DFT results

formula & space group & lab value & theory & bulk elastic modulus [GPa] \\
\hline
CuIr & P4/nmm & - & LDA & 273 \\
Ga$_3$ZnBa$_2$ & Cm & - & r2SCAN & 34 \\
C$_7$H$_{10}$F$_6$O$_3$ & P2$_1$ & - & r2SCAN+rVV10 & 12 \\
InZnYSe$_3$ & Cmcm & - & r2SCAN+rVV10 & 32 \\
NbTi$_5$Sb$_2$ & P$\bar{4}$m2 & - & r2SCAN & 128 \\
In$_6$Pt$_2$Ni & I4/mmm & - & r2SCAN & 102 \\
TaSe$_4$ & P4/mcc & - & r2SCAN & 55 \\
ordered GeTe$_{0.5}$S$_{1.5}$ & I$\bar{4}$ & - & r2SCAN & 21 \\
Au$_2$Cu$_3$Si & Cm & - & r2SCAN & 139 \\
Mo$_2$O$_3$ & P6$_3$22 & - & r2SCAN+U & 182 \\
TaCuO$_3$F & P$\bar{1}$ & - & r2SCAN & 96 \\
Mn$_3$WC & Pm$\bar{3}$m & - & r2SCAN & 230 \\
MgTi$_2$LaC & P4/mmm & - & HSE06 & 95 \\
SnNiAg$_2$ & P4/nmm & - & PET-OMat-S (machine-learned potential) & 90 \\
Mo$_6$NdO$_2$S$_6$ & R$\bar{3}$ & - & r2SCAN & 106 \\
lithiotantite (Ta$_3$LiO$_8$) & - & - & r2SCAN & 120 \\
In$_3$Fe$_2$Mn & Cmmm & - & PBEsol & 111 \\
Bi$_4$Rh$_4$Sr$_3$ & I$\bar{4}$3m & - & r2SCAN+rVV10 & 80 \\
PtGaAl & F-43m & - & r2SCAN & 141 \\
PdCaSrBa$_2$ & P4/mmm & - & r2SCAN & 18 \\
gray As & R$\bar{3}$m & bulk modulus = 59 GPa & SCAN, Reuss's bound, as under hydrostatic pressure & 20 \\
Zr2Pt2GaBi & I-42d & - & PET-OMat-S (machine-learned potential) & 123 \\
AlTaFe$_2$ & P4/mmm & - & r2SCAN & 163 \\
Ga$_3$CaBa & Cmcm & - & r2SCAN & 41 \\
Al$_3$CuRh$_2$Zr$_3$ & P$\bar{6}$2m & - & r2SCAN & 151 \\
TlLiKSb & R3m & - & PET-OMAD-S (machine-learned potential) & 19 \\
WNiBa$_2$O$_6$ & Fm$\bar{3}$m & - & r2SCAN & 145 \\
ZnPd$_4$Si & Pnma & - & r2SCAN & 169 \\
Rh$_2$ZnO$_4$ spinel & - & - & r2SCAN+rVV10 & 207 \\
Al$_4$Pd$_3$Fe & P4/mmm & - & r2SCAN & 158 \\
In$_2$CuAsTe$_2$ & I$\bar{4}$m2 & - & r2SCAN+rVV10 & 55 \\
ZnIrSr$_2$ & R3m & - & r2SCAN+rVV10 & 28 \\